Calculated properties

Within r2SCAN, LiNdTiO4 (space group P4/nmm) (remark: 4f moments left out) is found to have a magnetic moment of 0.00 μB per formula unit.